We ran r²SCAN on Hf3Al7 (space group C2/m, #12) and found that its mean atomic volume is 17.2 Å³/atom.